{"compound": "CaBi6Zr6F44", "space_group": "No. 216", "method": "PBE0", "volume of the conventional unit cell (Z = 4) [Å³]": 4362}
{"compound": "Sr2AlUS6", "space_group": "P21/c", "method": "r²SCAN", "unit cell volume [Å³]": 464.2, "number of atoms in the cell": 20, "volume per atom [Å³]": 23.21}
{"compound": "Ba2RuTaO6", "space_group": "No. 225", "method": "PET-OMat-S (machine-learned potential)", "conventional cell volume (40 atoms) [Å³]": 546.8}
{"compound": "MgZr2O5", "space_group": "No. 63", "method": "GGA-PBEsol", "cell volume V [Å³]": 428.0, "number of atoms in the cell": 32}
{"compound": "InAlPSb", "space_group": "Pmc21", "method": "r²SCAN", "conventional cell volume [Å³]": 217.1, "number of formula units Z": 2, "volume per atom [Å³]": 27.13}
{"compound": "Cs6AgAu3I2", "space_group": "No. 5", "method": "HSE", "unit cell volume [Å³]": 1345, "number of atoms in the cell": 24}
{"compound": "Au7Pt", "space_group": "No. 225", "method": "BEEF-vdW", "conventional cell volume [Å³]": 583.3, "number of atoms in the cell": 32}
{"compound": "InAl3S6", "space_group": "No. 144", "method": "r²SCAN", "unit cell volume [Å³]": 684.9, "number of formula units Z": 3, "volume per atom [Å³]": 22.83}
{"compound": "La2Pd6Al", "space_group": "No. 166", "method": "r²SCAN", "volume of the unit cell (hexagonal axes) [Å³]": 515.9, "number of atoms in the cell": 27}
{"compound": "half-Heusler LiInGe", "space_group": "F-43m", "method": "optB88-vdW", "volume of the conventional unit cell [Å³]": 265.1, "number of formula units Z": 4}
{"compound": "Hf4C2SbTe", "space_group": "No. 187", "method": "rVV10", "unit cell volume (Z = 1) [Å³]": 144.0}
{"compound": "Y3Pd3ZnCd2", "space_group": "No. 38", "method": "GGA-PBEsol", "cell volume [Å³]": 364.0, "number of atoms in the cell": 18}
{"compound": "BaSrIn", "space_group": "F-43m", "method": "GGA-PBEsol", "unit cell volume (12 atoms) [Å³]": 540.2}
{"compound": "V3AuC2", "space_group": "No. 12", "method": "r²SCAN", "unit cell volume [Å³]": 825.8, "number of atoms in the cell": 72}
{"compound": "BaSiF6", "space_group": "Fm-3m", "method": "PET-MAD-S 1.6+D3(BJ) (machine-learned potential)", "unit-cell volume [Å³]": 627.6, "number of atoms in the cell": 32}
{"compound": "ZrTi2O", "space_group": "No. 74", "method": "DFT-LDA", "remark": "doubtful: the cells may differ in a second way, such as a distortion that only some of them made, so their differences needn't come from the stated change", "unit cell volume (Z = 4) [Å³]": 225.9}